Computed values

| crystal | symmetry | method | energy above the hull (EAH) [meV/atom] | E_coh [eV/atom] | density of states at the Fermi level [per eV per atom] | bare linear specific-heat coefficient γ_b [mJ/(mol K²)] | density [g/cc] |
|---|---|---|---|---|---|---|---|
| Pd6Ge2S | P-62m | r²SCAN | 95 | 4.30 | 0.33 | 7.02 | 10.06 |